Computed values

According to Boltzmann transport at a constant relaxation time (r2SCAN's bands fitted to HSE06's, with spin-orbit coupling), As2S3 in P63cm (temperature: 600, bands: hse06, doping: 21) has an n-type Seebeck coefficient S (CRTA, n = 10²¹ cm⁻³, T = 600 K) of -146 μV/K, a conductivity effective mass m*_c at 600 K for an electron concentration of 10²¹ cm⁻³ of 1.27 m_0, an n-type Fermi surface complexity factor N_v*K* (10²¹ cm⁻³, 600 K) of 3.5, a power factor S²σ at optimal electron doping at 600 K for a relaxation time of 10 fs of 47.8 μW/(cm K²), a maximum n-type power factor along the best axis at 600 K (τ = 10 fs) of 50.3 μW/(cm K²) and a thermoelectric power factor (PF) anisotropy ratio, best/worst axis, with electron doping optimized for the best axis (T = 600 K) of 1.2.